r²SCAN gives the CuRu2O6(001) surface (P42/mnm) (terminated by RuO2 over CuO2) a tensile surface stress averaged over directions of 1.3 N/m.

r²SCAN predicts that Sr2ErRuO6 double perovskite has a shear modulus of 76.4 GPa, a Young's modulus of 197 GPa, a Poisson ratio of 0.29, a density of 6.64 g/cm³, a hydrostatic bulk modulus of 155 GPa and a universal anisotropy index of 0.27.

r²SCAN gives post-titanite CaGe2O5 (temp. 300 K) a frequency below which heat is carried (50%) of 79 cm-1 and a frequency below which heat is carried (90%) of 196 cm-1.

r²SCAN predicts that La2Pd3GaAs4 (P-4m2) has a states at the Fermi level of 0.47 per eV per atom.

r2SCAN+rVV10 predicts that amorphous Ga27Si19Sb8Te46 (remark: a learned potential made the glass) has an electronic dielectric constant of 13.3 and a static dielectric constant of 19.9.

r²SCAN predicts that a silicon divacancy (Vac(Si)–Vac(Si)) in zinc-blende SiGe (F-43m) (compositionally ordered alloy) (remark: v_Si–v_Si(0) can rearrange into a lower defect; v_Si–v_Si(-2) can rearrange into a lower defect; v_Si–v_Si can rearrange into a lower defect) has a transition level above valence band (0/-2) of 0.42 eV.

HSE06 gives Mg4CoO5 (P-1) a calculated least direct gap of 4.47 eV.

r2SCAN+rVV10 gives Mo(110) [Im-3m] on a SrTiO3(110) [Pm-3m] substrate (remark: this method failed a lab check: work of separation) a work of separation of 1.97 J/m².